DFT results

Formula  Symmetry  System  Theory  Remark  Result
Lu7YO12  I212121  -  r2SCAN  -  vibrational free energy F<sub>vib</sub> at T = 50 K 58 meV per atom; vibrational free energy F<sub>vib</sub> at T = 100 K 56 meV per atom; vibrational free energy F<sub>vib</sub> at T = 200 K 46 meV per atom; vibrational free energy F<sub>vib</sub> at T = 298 K 27 meV per atom; vibrational free energy F<sub>vib</sub> at T = 600 K -67 meV per atom; vibrational free energy F<sub>vib</sub> at T = 1000 K -249 meV per atom
Hf<sub>3</sub>Si<sub>2</sub>  P4/mbm  at 600 K  r2SCAN  metallic, and in good metals electrons carry most of the heat; by r2SCAN, their part is 21 W/(m K) at 300 K; the lattice part leaves out scattering by electrons, so may be too high  lattice contribution to the thermal conductivity parallel to a 15 W/m-K; b-direction phonon thermal conductivity k<sub>ph</sub> 15 W/m-K; lattice part of the thermal conductivity along c 16 W/m-K